Task: estimate the PBEsol result for V_{Si} (q = 0) (site 2 of 4) in WSi4C5 (space group R3m, #160) (40-atom cell, chemical potentials of the pure elements).
Answer: formation energy E_f 6.79 eV

Task: estimate the HSE06 result for V_{S} (q = 0) (next to 2 Mo and 1 Nb) in a sheet of NbW2Mo2S10 (30-atom cell, chemical potentials of the pure elements) (remark: doubtful: it includes the strain energy of another functional's geometry).
Answer: formation energy E_f 2.90 eV

Q: What does r²SCAN+rVV10 give for V_{K} (q = 0) in KNbS4 (space group C2/c, #15) (potassium chemical potential at its upper limit)?
A: The formation energy E_f is 3.90 eV.

Task: estimate the MACE-MPA-0 (machine-learned potential) result for V_{Ru} (q = 0) (site 1 of 5) in Ru5Pt7 (space group Cm, #8) (Pt-rich limit, 36-atom supercell).
Answer: formation energy E_f 1.06 eV

Task: estimate the N12 result for V_{S} (q = 0) (next to 3 Cd and 1 Mg) in Mg2Cd3HgS6 (space group Cm, #8) (36-atom cell, chemical potentials of the pure elements) (remark: doubtful: it includes the strain energy of another functional's geometry).
Answer: formation energy E_f 2.78 eV

Q: What does r2SCAN give for V_{Si} (q = 0) in ordered Ge0.3125Si0.6875 (space group P1, #1) (Wyckoff position 1a at (0.37, 0.29, 0.87), Si-rich limit) (remark: ends as Ge on Si's site beside a vacancy of Ge)?
A: The formation energy E_f is 3.26 eV.

Q: What does PET-OMAD-S (machine-learned potential) give for Zr_{Hf} (q = 0) in HfZr2N3 (space group P-6m2, #187) (48-atom cell, chemical potentials of the pure elements)?
A: The formation energy E_f is -0.05 eV.

Task: estimate the r2SCAN result for a neutral La-on-Pd antisite in LaPdAuSn2 (space group P-1) (30-atom cell, from the pure elements).
Answer: formation energy E_f 2.84 eV

Task: estimate the r2SCAN result for V_{Ag} (q = 0) in Ag2In2GeS6 (space group Cc, #9) (Wyckoff position 4a at (0, 0.09, 0), Ag-rich limit).
Answer: formation energy E_f 1.27 eV

Q: What does SCAN give for a neutral Li interstitial in AgTlSnF6 (space group P312) (27-atom cell, from the pure elements) (remark: doubtful: it includes the strain energy of another functional's geometry)?
A: The formation energy E_f is -2.18 eV.

Q: What does PET-OMAD-S (machine-learned potential) give for V_{Te} (q = 0) (site 1 of 3) in ordered W0.75Mo0.25Se0.5Te1.5 (space group P-6m2, #187) (36-atom cell, chemical potentials of the pure elements) (remark: doubtful: it includes the strain energy of another functional's geometry)?
A: The formation energy E_f is 2.77 eV.

Task: estimate the r²SCAN+U result for V_{O} (q = 0) in Ba2Ti6O13 (space group C2/m, #12) (Wyckoff position 4i (0.13, 0, 0.62), O-rich limit).
Answer: formation energy E_f 5.95 eV

Task: estimate the LDA result for Al_{i} (q = 0) in La2AlSi (space group Amm2, #38) (48-atom cell, chemical potentials of the pure elements) (remark: doubtful: it includes the strain energy of another functional's geometry).
Answer: formation energy E_f 1.51 eV

Task: estimate the PET-OMat-S (machine-learned potential) result for Vac_{V} (q = 0) in VFe4Al3 (space group P4/mmm, #123) (32-atom cell, chemical potentials of the pure elements).
Answer: formation energy E_f 3.67 eV

Q: What does r2SCAN give for a neutral Sb vacancy (next to 1 Hf, 2 Mo and 3 Sb) in HfMoSb4 (space group Cm) (48-atom cell, from the pure elements)?
A: The formation energy E_f is 1.97 eV.

Task: estimate the PET-OMat-S (machine-learned potential) result for Sb_{Ti} (q = 0) in TiNb2Sb (space group P4_2/mmc, #131) (32-atom cell, chemical potentials of the pure elements).
Answer: formation energy E_f 0.96 eV